Computed values

Q: What does r²SCAN give for La2CuN2 (I4/mmm, No. 139)?
A: The imaginary dielectric function ε_2 (interband only) at 0.5 eV is 11, the imaginary dielectric function ε_2 (interband only) at 0.75 eV is 10, the imaginary dielectric function ε_2 (interband only) at 1 eV is 6.6, the imaginary dielectric function ε_2 (interband only) at 1.25 eV is 3.4, the imaginary dielectric function ε_2 (interband only) at 1.5 eV is 2.0 and the imaginary dielectric function ε_2 (interband only) at 2 eV is 5.1.